First-principles data

We ran vdW-DF-cx on Rb2RuO2Cl4 [I4/mmm] and found that its cell volume (18 atoms) is 454.5 Å³ and its volume per atom is 25.25 Å³.

When Y2HfRh2 [P4/mbm] is calculated with r²SCAN, the cell volume is 215.7 Å³, the number of atoms in the cell is 10 and the volume per atom is 21.57 Å³.

We ran HSE06 on Sr3GeO5 [P-43m] and found that its volume of the conventional unit cell (Z = 1) is 149.6 Å³.

When arsenolite (tetraarsenic hexoxide) is calculated with r²SCAN+rVV10, the unit cell volume (Z = 8) is 1304 Å³.

We ran SevenNet-0 (machine-learned potential) on TiNi4 [R-3m] and found that its volume of the unit cell (hexagonal axes) is 176.1 Å³ and its number of formula units Z is 3.

When layered LiMoO2 [R-3m] is calculated with PET-MAD-S 1.6 (machine-learned potential), the cell volume V (hexagonal axes) is 107.0 Å³ and the number of atoms in the cell is 12.

When SnHg2STe2 [P-3m1] is calculated with PET-OMat-S (machine-learned potential), the cell volume V (Z = 1) is 165.5 Å³ and the volume per atom is 27.58 Å³.

We ran r²SCAN on InSbO2 [P63/mmc] and found that its conventional cell volume (Z = 2) is 128.0 Å³.

When Hf2ZrTiN4 [R-3m] is calculated with GGA-PBEsol, the volume of the conventional unit cell (hexagonal axes) is 264.2 Å³, the number of formula units Z is 3 and the volume per atom is 11.01 Å³.

We ran revTPSS on Cu2VI5 [Cm] and found that its volume of the conventional unit cell is 492.8 Å³ and its number of atoms in the cell is 16.

When Hf2Zr7 [P-62m] is calculated with r²SCAN, the volume of the unit cell (Z = 1) is 208.0 Å³.

When Hf2Te [C2/m] is calculated with r²SCAN+rVV10, the unit-cell volume is 554.4 Å³ and the number of atoms in the cell is 24.

When titanium diselenide [R-3m] is calculated with rev-vdW-DF2, the volume of the conventional unit cell (hexagonal axes, Z = 6) is 393.2 Å³ and the volume per atom is 21.84 Å³.

When K3NaCu2As2 [Pm] is calculated with r²SCAN, the unit cell volume is 209.4 Å³ and the number of formula units Z is 1.

We ran GGA-PBEsol on PdNiSi [P63/mmc] and found that its unit cell volume is 73.32 Å³ and its number of formula units Z is 2.

When TiMoZnAl [Pmmm] is calculated with SevenNet-0 (machine-learned potential), the cell volume V (Z = 1) is 60.60 Å³.